DFT results

## Na2CuO2 (Cmc2_1)
DFT-r2SCAN results
unit cell volume (Z = 4): 242.6 Å³

## CsTeF5 (Pnma)
DFT-r2SCAN results
unit cell volume: 560.3 Å³
number of atoms in the cell: 28

## hexagonal diamond Si (P63/mmc)
GFN1-xTB (tight binding) results
unit cell volume (4 atoms): 88.11 Å³
volume per atom: 22.03 Å³

## FrLuO2 (P6_3/mmc)
r2SCAN+D3(BJ) results
unit cell volume (Z = 2): 146.0 Å³
volume per atom: 18.25 Å³

## LiVNbO4 (P4322)
PET-OMat-S (machine-learned potential) results
remark: not the ground state
unit cell volume (Z = 4): 331.9 Å³

## La3Y3Au4Zn2 (I4/mmm)
MACE-MPA-0 (machine-learned potential) results
unit cell volume: 605.2 Å³
number of atoms in the cell: 24

## PbCd3SeS3 (Cm)
DFT-r2SCAN results
unit cell volume: 448.4 Å³
number of formula units Z: 2

## Mg6TeS5 (Cm)
HSE06+D3(BJ) results
unit cell volume: 567.0 Å³
number of formula units Z: 2
volume per atom: 23.62 Å³